tetragonal PtCu [P4mm, #99] by DFT (LDA) -> unit cell volume 77.05 Å³, number of formula units Z 3, volume per atom 12.84 Å³
triclinic Mn2WO5 [P-1, #2] by r²SCAN+U -> volume of the unit cell 208.8 Å³, number of atoms in the cell 16
Ca4Zn3 [Fmmm] by DFT-PBEsol -> unit cell volume 743.3 Å³, number of formula units Z 4
rhombohedral InAg2Sb [R-3m, #166] by MS0 -> conventional cell volume (hexagonal axes) 260.3 Å³, number of atoms in the cell 12